DFT results

compound  symmetry  method  result
EuLuPd2  P4/mmm  DFT-r2SCAN  Bader volume averaged over Eu sites 20.2 Å^3; Bader volume averaged over Lu sites 14.5 Å^3; Bader volume averaged over Pd sites 26.1 Å^3
YScAu₄Ga₂  R3̄m, no. 166  DFT-r2SCAN  Bader volume averaged over Y sites 14.4 Å^3; Bader volume averaged over Sc sites 10.1 Å^3; Bader volume averaged over Au sites 23.6 Å^3; Bader volume averaged over Ga sites 15.7 Å^3
Li₂GaAlTe₄  I4̄, no. 82  r2SCAN+rVV10  Bader volume averaged over Li sites 4.0 Å^3; Bader volume averaged over Ga sites 17.8 Å^3; Bader volume averaged over Al sites 8.3 Å^3; Bader volume averaged over Te sites 50.6 Å^3
GeP₂Se₆  R3, no. 146  r2SCAN+rVV10  Bader volume averaged over Ge sites 13.9 Å^3; Bader volume averaged over P sites 15.1 Å^3; Bader volume averaged over Se sites 29.8 Å^3